Crystal  Symmetry  Method  Highest mode slope [cm-1/GPa]  Highest mode Gruneisen parameter  Least Gruneisen parameter of modes from 50 cm-1  Bulk modulus [GPa]
α-LaS2  -  DFT (r2SCAN)  -1.6  -0.27  -0.27  73
Zr2Ni2Sn  P42/mnm  DFT (r2SCAN)  2.6  1.49  1.0  144
HgZnS2  P-4m2  DFT (r2SCAN)  6.3  1.42  1.42  68
Ga2GeTe  I-42d  r²SCAN+rVV10  6.1  1.15  -1.5  56
TaRu3  P-6m2  DFT (r2SCAN)  1.8  2.13  0.99  283
Ti4V2O9  Cc  r²SCAN+U  2.4  0.70  -0.1  197
Heusler Pd2HfSn  -  DFT (r2SCAN)  2.1  2.30  2.3  163